ensemble Monte Carlo (on r2SCAN's valleys corrected by HSE06) predicts that Zn3BeS4 in I-42m (bands: hse06, direction: fastest, kelvin: 300, field: 100, length: 50) has a longitudinal electron mobility (∥ E, Monte Carlo) of 370 cm²/Vs.
ensemble Monte Carlo (on r2SCAN's valleys corrected by HSE06) gives the magnesium indium aluminum sulfide MgInAlS4 in #10 (bands: hse06, direction: fastest, kelvin: 300, field: 100, length: 50) a longitudinal electron mobility (∥ E, Monte Carlo) of 220 cm²/Vs.